Simulation summary

- Cu3VTe2Se2 (Cmm2): DFT (r2SCAN) vibrational free energy (50 K) 29 meV/atom, vibrational free energy (100 K) 24 meV/atom, vibrational free energy (200 K) 3 meV/atom, vibrational free energy (298 K) -30 meV/atom, vibrational free energy (600 K) -172 meV/atom, vibrational free energy (1000 K) -420 meV/atom
- NaI3O8 (P-4): DFT (r2SCAN) vibrational free energy (50 K) 61 meV/atom, vibrational free energy (100 K) 58 meV/atom, vibrational free energy (200 K) 44 meV/atom, vibrational free energy (298 K) 22 meV/atom, vibrational free energy (600 K) -82 meV/atom, vibrational free energy (1000 K) -275 meV/atom
- α-cesium bifluoride (I4/mcm): DFT (r2SCAN) vibrational free energy (50 K) 81 meV/atom, vibrational free energy (100 K) 75 meV/atom, vibrational free energy (200 K) 53 meV/atom, vibrational free energy (298 K) 24 meV/atom, vibrational free energy (600 K) -101 meV/atom, vibrational free energy (1000 K) -317 meV/atom
- Cs2WO4 (Pnma): DFT (r2SCAN) vibrational free energy (50 K) 49 meV/atom, vibrational free energy (100 K) 42 meV/atom, vibrational free energy (200 K) 18 meV/atom, vibrational free energy (298 K) -16 meV/atom, vibrational free energy (600 K) -158 meV/atom, vibrational free energy (1000 K) -401 meV/atom
- Sr4CaO5 (I4/m): DFT (r2SCAN) vibrational free energy (50 K) 43 meV/atom, vibrational free energy (100 K) 41 meV/atom, vibrational free energy (200 K) 28 meV/atom, vibrational free energy (298 K) 6 meV/atom, vibrational free energy (600 K) -104 meV/atom, vibrational free energy (1000 K) -309 meV/atom
- YBiO3 (R3c): DFT (r2SCAN) vibrational free energy (50 K) 51 meV/atom, vibrational free energy (100 K) 48 meV/atom, vibrational free energy (200 K) 34 meV/atom, vibrational free energy (298 K) 12 meV/atom, vibrational free energy (600 K) -95 meV/atom, vibrational free energy (1000 K) -295 meV/atom
- MgMn(SeO4)2 (I-4m2): r2SCAN+U vibrational free energy (50 K) 71 meV/atom, vibrational free energy (100 K) 69 meV/atom, vibrational free energy (200 K) 59 meV/atom, vibrational free energy (298 K) 41 meV/atom, vibrational free energy (600 K) -48 meV/atom, vibrational free energy (1000 K) -221 meV/atom
- Ba6N3HCl2 (P-3m1): r2SCAN+rVV10 vibrational free energy (50 K) 31 meV/atom, vibrational free energy (100 K) 26 meV/atom, vibrational free energy (200 K) 2 meV/atom, vibrational free energy (298 K) -31 meV/atom, vibrational free energy (600 K) -177 meV/atom, vibrational free energy (1000 K) -430 meV/atom
- ZnIn2CrO6 (P1): r2SCAN+U vibrational free energy (50 K) 64 meV/atom, vibrational free energy (100 K) 63 meV/atom, vibrational free energy (200 K) 54 meV/atom, vibrational free energy (298 K) 37 meV/atom, vibrational free energy (600 K) -50 meV/atom, vibrational free energy (1000 K) -221 meV/atom
- silver aluminum sulfide (Pna21): DFT (r2SCAN) vibrational free energy (50 K) 42 meV/atom, vibrational free energy (100 K) 37 meV/atom, vibrational free energy (200 K) 19 meV/atom, vibrational free energy (298 K) -9 meV/atom, vibrational free energy (600 K) -134 meV/atom, vibrational free energy (1000 K) -358 meV/atom
- Sr2PdH4 (Pnma): DFT (r2SCAN) vibrational free energy (50 K) 92 meV/atom, vibrational free energy (100 K) 89 meV/atom, vibrational free energy (200 K) 77 meV/atom, vibrational free energy (298 K) 57 meV/atom, vibrational free energy (600 K) -33 meV/atom, vibrational free energy (1000 K) -204 meV/atom
- Cu2In2SeS3 (C2): DFT (r2SCAN) vibrational free energy (50 K) 32 meV/atom, vibrational free energy (100 K) 27 meV/atom, vibrational free energy (200 K) 7 meV/atom, vibrational free energy (298 K) -25 meV/atom, vibrational free energy (600 K) -162 meV/atom, vibrational free energy (1000 K) -404 meV/atom
- trizinc diantimonide (C2/m): r2SCAN+rVV10 vibrational free energy (50 K) 21 meV/atom, vibrational free energy (100 K) 14 meV/atom, vibrational free energy (200 K) -15 meV/atom, vibrational free energy (298 K) -54 meV/atom, vibrational free energy (600 K) -220 meV/atom, vibrational free energy (1000 K) -500 meV/atom
- HfCrSi (Pnma): DFT (r2SCAN) vibrational free energy (50 K) 42 meV/atom, vibrational free energy (100 K) 39 meV/atom, vibrational free energy (200 K) 25 meV/atom, vibrational free energy (298 K) 1 meV/atom, vibrational free energy (600 K) -113 meV/atom, vibrational free energy (1000 K) -323 meV/atom
- Sb2Si3O9 (P63/m): r2SCAN+rVV10 vibrational free energy (50 K) 87 meV/atom, vibrational free energy (100 K) 86 meV/atom, vibrational free energy (200 K) 77 meV/atom, vibrational free energy (298 K) 62 meV/atom, vibrational free energy (600 K) -16 meV/atom, vibrational free energy (1000 K) -171 meV/atom
- La2MnCuAs2O2 (P-4m2): DFT (r2SCAN) vibrational free energy (50 K) 36 meV/atom, vibrational free energy (100 K) 32 meV/atom, vibrational free energy (200 K) 14 meV/atom, vibrational free energy (298 K) -15 meV/atom, vibrational free energy (600 K) -144 meV/atom, vibrational free energy (1000 K) -374 meV/atom